Calculated properties

r²SCAN+rVV10 run on hydrophilite (calcium chloride), temperature: 300 finished: largest eigenvalue of κ_lat (r2SCAN, phonon BTE, T = 300 K) = 2.79 W/(m K), minimum principal component of κph(300 K) from the BTE at the r²SCAN level = 2.23 W/(m K), ratio of maximum to minimum directional lattice thermal conductivity at 300 K from the Boltzmann transport equation with the r2SCAN functional = 1.25, lattice contribution to the thermal conductivity at 300 K (directional average, single isotope per element, r2SCAN + BTE) = 2.58 W/(m K), average frequency-normalised phonon broadening at 300 K from r2SCAN including dispersion interactions = 3.2 %, off-diagonal share of the phonon thermal conductivity at 300 K (r2SCAN including dispersion interactions) = 9 %